Q: What does PBEsol+DMFT give for Fe4CoNi3B4 in #38?
A: The Sommerfeld coefficient is 136.0 mJ/(mol K²).